Computed values

| crystal | space group | functional | total magnetic moment [μB per formula unit] |
|---|---|---|---|
| orthorhombic F6ScTl3 | Imm2 | r2SCAN | 0.00 |
| trigonal Ca2Ge3Mn2O18Sr4Ti | P-3 | r2SCAN | 0.00 |